First-principles data

orthorhombic aluminum tantalate (AlTaO4) in Cmc21 by GGA-PBE => volume of the unit cell (24 atoms) 293.5 Å³
orthorhombic ordered Ga0.25Al0.25In0.5Sb0.25As0.75 in Pmm2 by optB88-vdW => volume of the unit cell (8 atoms) 226.7 Å³
In2GaAlAsP3 in Cm by GGA-PBEsol => volume of the unit cell 373.0 Å³, number of formula units Z 2
monoclinic ZrSn3TeS7 in Pm by rev-vdW-DF2 => volume of the unit cell (12 atoms) 292.1 Å³, volume per atom 24.34 Å³
cubic zinc hexafluorotitanate (ZnTiF6) in Fm-3m by HSE06 hybrid DFT => volume of the unit cell 471.4 Å³, number of atoms in the cell 32, volume per atom 14.73 Å³
tetragonal SiGe3S8 in I-42m by rev-vdW-DF2 => volume of the unit cell 524.4 Å³, number of formula units Z 2
monoclinic AgFe3O6 in C2/m by r2SCAN+U => volume of the unit cell 250.2 Å³, number of formula units Z 2, volume per atom 12.51 Å³
monoclinic Zr2CN in C2/m by r2SCAN meta-GGA => volume of the unit cell (16 atoms) 201.3 Å³
hexagonal TaCoPd6 in P-6m2 by GGA-PBEsol => volume of the unit cell 115.2 Å³, number of atoms in the cell 8
hexagonal Zn7Al in P-6m2 by r2SCAN+rVV10 => volume of the unit cell 116.3 Å³, number of atoms in the cell 8, volume per atom 14.54 Å³
monoclinic SiF3 in C2/m by r2SCAN+D4 => volume of the unit cell (16 atoms) 234.9 Å³, volume per atom 14.68 Å³
Gd3Fe11Si4 in P6/mmm by PBE+U => volume of the unit cell 260.8 Å³, number of atoms in the cell 18, volume per atom 14.49 Å³
hexagonal LaNiAs in P-6m2 by r2SCAN meta-GGA => volume of the unit cell 61.71 Å³, number of formula units Z 1
MgZnO2 in Pmn21 by PBEsol+D3(BJ) => volume of the unit cell 93.79 Å³, number of formula units Z 2
zhangpeishanite (BaFCl) by PET-MAD-S 1.6 (machine-learned potential) => volume of the unit cell (Z = 2) 140.7 Å³
rhombohedral Na5AuF4 in R-3m by r2SCAN+rVV10 => volume of the unit cell (hexagonal axes) 406.2 Å³, number of atoms in the cell 30
tetragonal Rb2LaGaO4 in I-4 by r2SCAN meta-GGA => volume of the unit cell 318.7 Å³, number of formula units Z 2
La3CuNi in Cmcm by r2SCAN meta-GGA => volume of the unit cell (20 atoms) 530.4 Å³, volume per atom 26.52 Å³
tetragonal K3OBr in P4/mbm by GGA-PBEsol => volume of the unit cell (10 atoms) 275.1 Å³
monoclinic ordered W0.5Mo0.5O3 in P21/m by rev-vdW-DF2 => volume of the unit cell 203.9 Å³, number of atoms in the cell 16
monoclinic Co2(CO3)Cl2 in P21/m by r2SCAN+U+rVV10 => volume of the unit cell (Z = 2) 231.7 Å³
orthorhombic K2CuGaP2 in Pnma by r2SCAN+rVV10 => volume of the unit cell 557.5 Å³, number of atoms in the cell 24
tetragonal W5MoAl2 in P-4m2 by PET-OMAD-S (machine-learned potential) => volume of the unit cell 121.3 Å³, number of formula units Z 1, volume per atom 15.16 Å³
orthorhombic SrBiO2I in Cmcm by r2SCAN meta-GGA => volume of the unit cell 466.4 Å³, number of atoms in the cell 20
orthorhombic HfTa3C4 in Pmmm by optB88-vdW => volume of the unit cell (Z = 1) 91.06 Å³, volume per atom 11.38 Å³
tetragonal Pb2Hg3S5 in I-4m2 by DFT-LDA => volume of the unit cell 555.4 Å³, number of formula units Z 2
orthorhombic lithium cadmium vanadate (LiCdVO4) in Cmcm by r2SCAN+U => volume of the unit cell 343.3 Å³, number of formula units Z 4
trigonal ordered MoS0.5Se1.5 in P-3m1 by DFT-LDA => volume of the unit cell 227.7 Å³, number of atoms in the cell 12, volume per atom 18.97 Å³
orthorhombic Na3Sr2EuSb2As in Amm2 by r2SCAN+rVV10 => volume of the unit cell (Z = 2) 532.3 Å³
orthorhombic Hf3CuC in Cmcm by PET-OMAD-S (machine-learned potential) => volume of the unit cell 322.3 Å³, number of formula units Z 4
rhombohedral LiPbBr3 in R3c by r2SCAN meta-GGA => volume of the unit cell (hexagonal axes) 892.2 Å³, number of formula units Z 6
tetragonal Li2BeSnSe4 in I-4 by GGA-PBEsol => volume of the unit cell (16 atoms) 361.6 Å³